Simulation summary

1. Chevrel-phase GdMo6S8: DFT-r2SCAN cell volume (hexagonal axes) 823.5 Å³, number of formula units Z 3
2. Co3Ni [P-6m2]: DFT-PBEsol cell volume 41.44 Å³, number of formula units Z 1
3. SnI2 (tin diiodide) [C2/m]: BEEF-vdW cell volume 781.0 Å³, number of formula units Z 6, volume per atom 43.39 Å³
4. wurtzite InN [P63mc]: DFT-PBE cell volume 66.10 Å³, number of atoms in the cell 4, volume per atom 16.52 Å³
5. TaNb14Ir [Cmmm]: DFT-r2SCAN cell volume 565.4 Å³, number of formula units Z 2, volume per atom 17.67 Å³
6. Pb4Ga4GeS12 [P-421c]: DFT (LDA) cell volume 926.5 Å³, number of atoms in the cell 42, volume per atom 22.06 Å³
7. Mg2HgZn5Se8 [P3m1]: HISS cell volume 388.3 Å³, number of formula units Z 1
8. Al4V2O11 [P321]: r²SCAN+D4 cell volume (17 atoms) 184.8 Å³
9. HfSe3 (hafnium triselenide) [P21/m]: HSE06+D3 cell volume 189.7 Å³, number of formula units Z 2
10. Ti3WC4 [R-3m]: DFT-r2SCAN cell volume (hexagonal axes, Z = 6) 485.8 Å³, volume per atom 10.12 Å³
11. YSF [Pnma]: DFT-r2SCAN cell volume (12 atoms) 231.0 Å³
12. CsAgPb2Br6 [R3]: r²SCAN+rVV10 cell volume (hexagonal axes) 1074 Å³, number of formula units Z 3
13. LiBaAgSiO4 [I-4]: DFT-r2SCAN cell volume 212.5 Å³, number of atoms in the cell 16, volume per atom 13.28 Å³
14. ZnPtS2 [P2/m]: r²SCAN+rVV10 cell volume 1522 Å³, number of formula units Z 20
15. Ni2PdCuIn8 [P422]: r²SCAN+rVV10 cell volume 225.8 Å³, number of formula units Z 1
16. Ti2NbAl3 [P-6m2]: DFT-r2SCAN cell volume 100.7 Å³, number of formula units Z 1